First-principles data

[the RPA on the spins' coupling (on r²SCAN+U's orbitals)] RuC₄O₄F₆ [#2] (remark: too small to rank the orders): E_AFM − EFM (RPA) = 0.0 meV per magnetic atom